Simulation summary

At the HSE06 level, Al2CrO5 [Cmcm] shows a theoretical minimum direct band gap of 2.66 eV.
At the HSE06 level, Ca3Co4O9 [P1] shows a theoretical minimum direct band gap of 2.92 eV.